{"formula": "AlGe", "sg": "Cmc21", "xc": "r²SCAN", "density of states within about 0.2 eV of the Fermi level [states/eV per atom]": 0.146, "Drude plasma energy (mean over directions) [eV]": 5.398, "resistivity times mean free path, ρλ (mean over directions) [10⁻¹⁶ Ω m²]": 25.31, "mean Fermi velocity [10⁵ m/s]": 10.97}
{"formula": "Si₂GeSn", "sg": "R3̄m", "xc": "optB86b-vdW", "density of states within about 0.2 eV of the Fermi level [states/eV per atom]": 0.031}
{"formula": "V₂NbC₂", "sg": "R3̄m", "case": "(112̄0) slab, 10.5 Å thick film", "xc": "HSE03", "density of states within about 0.2 eV of the Fermi level [states/eV per atom]": 0.450}
{"formula": "Mo₂As₂P", "sg": "Cm", "xc": "rMS-RPBEl", "density of states within about 0.2 eV of the Fermi level [states/eV per atom]": 0.269}
{"formula": "Al3Y3AgCuZn", "sg": "P-6", "xc": "LDA", "density of states within about 0.2 eV of the Fermi level [states/eV per atom]": 0.559}
{"formula": "Sn₄Au₄LaSr", "sg": "P4mm", "xc": "BLYP", "remark": "doubtful: the k-mesh, or the interpolation on it, may be too coarse", "density of states within about 0.2 eV of the Fermi level [states/eV per atom]": 0.433}
{"formula": "TiTaInC", "sg": "P-6m2", "case": "on the lattice of TiVInC", "xc": "HSE06", "density of states within about 0.2 eV of the Fermi level [states/eV per atom]": 0.272}
{"formula": "W₃Ti₂Ta₃", "sg": "Immm", "case": "uniaxial [001] strain of +1.6%, laterally clamped", "xc": "PBEsol", "density of states within about 0.2 eV of the Fermi level [states/eV per atom]": 1.078, "energy relative to the unstrained cell [meV/atom]": 3.915, "uniaxial stress, positive in tension [GPa]": 4.685}